Calculated properties

vanadium palladium carbide V4Pd2C3 [P-3m1]
functional: r2SCAN
volume of the conventional unit cell: 97.74 Å³
number of formula units Z: 1
volume per atom: 10.86 Å³

zirconium cobalt silicide Zr2CoSi2 [C2/m]
functional: r2SCAN
volume of the conventional unit cell: 319.8 Å³
number of formula units Z: 4

cesium rubidium gold antimonide CsRb2Au3Sb2 [R-3m]
functional: r2SCAN
volume of the conventional unit cell (hexagonal axes): 829.5 Å³
number of atoms in the cell: 24

Mo3Se4Te2 [P3m1]
functional: rev-vdW-DF2
volume of the conventional unit cell (Z = 1): 205.8 Å³
volume per atom: 22.86 Å³

magnesium titanium oxide MgTiO3 [P4mm]
functional: MACE-MPA-0 (machine-learned potential)
volume of the conventional unit cell (Z = 1): 65.61 Å³

Ca-Zn compound Ca3Zn [Cmcm]
functional: PBEsol
volume of the conventional unit cell (Z = 4): 524.3 Å³

Hf-Ir-Cu compound Hf3Ir2Cu [P4/mmm]
functional: optB86b-vdW
volume of the conventional unit cell: 102.5 Å³
number of formula units Z: 1

Nb-Mn-Ru-Al compound NbMnRuAl [F-43m]
functional: PBEsol
volume of the conventional unit cell: 219.9 Å³
number of formula units Z: 4

Pr-Au-Al compound PrAu2Al2 [P4/nmm]
functional: PBEsol
volume of the conventional unit cell (10 atoms): 198.2 Å³

SrTaO2N [P212121]
functional: r2SCANh
volume of the conventional unit cell: 261.0 Å³
number of atoms in the cell: 20

Pd-Ag-Au compound PdAg2Au2 [P-1]
functional: r2SCAN
volume of the conventional unit cell (10 atoms): 168.8 Å³

RhPtZn4 [C2/m]
functional: r2SCAN
volume of the conventional unit cell: 165.7 Å³
number of formula units Z: 2

ordered PtSe1.5Te0.5 [Pm]
functional: rVV10
volume of the conventional unit cell (12 atoms): 276.0 Å³

LaNiCuSi2 [P4/nmm]
functional: r2SCAN+rVV10
volume of the conventional unit cell (10 atoms): 163.6 Å³

calcium ruthenium iron oxide Ca3RuFe2O9 [P4/mmm]
functional: r2SCAN
remark: doubtful
volume of the conventional unit cell: 167.1 Å³
number of atoms in the cell: 15

Zr3Ni4Zn2 [C2/m]
functional: r2SCAN+rVV10
volume of the conventional unit cell (Z = 2): 270.2 Å³